Calculated properties

With PET-MAD, harmonic (on a structure that the potential relaxed and DFT didn't), we obtain for Zr6RuRhCu [I4cm] a MLIP ratio of the top to the bottom of the first phonon gap (1 if gapless) of 1, a ZPE (MLIP) of 22.9 meV/atom, a S_vib (298 K, MLIP) of 361.8 J/(mol K) and a harmonic heat capacity at 298 K by a learned potential of 216.9 J/(mol K).